Computed values

formula; space group; theory; formation energy [eV/atom]
Se2S; C2, No. 5; r²SCAN+rVV10; 0.04
Ti2Fe5; P6/mmm, No. 191; r2SCAN; -0.10